DFT results

When Ca(H$_{2}$PO$_{2}$)$_{2}$ in C2/c is calculated with r2SCAN+rVV10, the energy above hull is 52 meV/atom, the cohesive energy is 4.37 eV/atom and the density is 2.10 g/cm³. When it is measured, the density is 2.02 g/cm³ (monoclinic).